When Al₇AsN₂P₄ (R3m) is calculated with OFR2 (remark: doubtful: it includes the strain energy of another functional's geometry), the energy of formation is -0.6 eV per atom.
We ran DFT-r2SCAN on Ag₂O₅SiZn₂ (P6₃) and found that its calculated least direct gap is 0.93 eV.
When Ca2AlNO2 (Cmc21) is calculated with DFT-HSE06 (remark: doubtful), the hole mass (harmonic mean over directions) is 4.716 m_e.
We ran DFT-r2SCAN on V5Cr4Al (P4/mmm) and found that its mean Bader basin volume (V) is 12.0 Å³, its mean Bader basin volume (Cr) is 14.1 Å³ and its mean Bader basin volume (Al) is 15.0 Å³.
When Ca₃Cu₂O₅ (Immm) is calculated with DFT-r2SCAN, the mean on site force constant (Ca) is 126 N/m, the mean on site force constant (Cu) is 255 N/m and the mean on site force constant (O) is 151 N/m.
We ran DFT-r2SCAN on a (100)-oriented O₁₀Sn₃Sr₄ surface (I4/mmm) (outermost layer O10Sn3Sr4, subsurface O10Sn3Sr4) and found that its outer atoms move out from slab middle (Sn) is -0.04 Å and its outer atoms move out from slab middle (Sr) is -0.25 Å.
When CuO₃PbY (Cmcm) is calculated with r2SCAN with spin–orbit coupling, the r2SCAN gap with the coupling is 2.09 eV.
When CrFeAs4 (P2/m) is calculated with DFT-r2SCAN, the elastic constant (C11) is 230 GPa, the elastic constant (C12) is 74.0 GPa, the elastic constant (C13) is 59.8 GPa, the elastic constant (C22) is 159 GPa, the elastic constant (C23) is 32.9 GPa and the elastic constant (C33) is 265 GPa.